1. Sr2CrVO6 (P4/mmm, no. 123): r²SCAN+U conventional cell volume 113.1 Å³, number of formula units Z 1
2. KLi2AuO2 (Imm2, no. 44): MACE-MPA-0 (machine-learned potential) conventional cell volume 194.9 Å³, number of formula units Z 2, volume per atom 16.24 Å³